First-principles data

| formula | symmetry | case | theory | result |
|---|---|---|---|---|
| alpha-MoCl3 | C2/m | transition: Néel | DFT-r2SCAN | ΔE (magnetically ordered → spin-disordered) 82 meV per spin; retention of local moment size upon spin disordering 103 %; pressure of the spin-disordered paramagnetic state relative to the magnetically ordered state 0.7 GPa |
| half-Heusler TiFeTe | - | - | DFT-r2SCAN | net spin moment 0.0 μB per atom |
| GaSeBr | Pnnm, No. 58 | - | HSE06+D3 | ΔH_f -0.8 eV/atom |
| VOs intermetallic | Pm-3m, No. 221 | - | DFT-PBEsol | computed band-gap energy 0.0 eV |